1. Mg2PdAg (P4/mmm): r²SCAN theoretical Eg 0.00 eV
2. LiHIBr (Cm): r²SCAN theoretical Eg 3.81 eV
3. Ag4MgSb2 (R-3m): HSE theoretical Eg 0.00 eV
4. Al3Ga2InAs6 (P3m1): DD-r2SCANH theoretical Eg 1.43 eV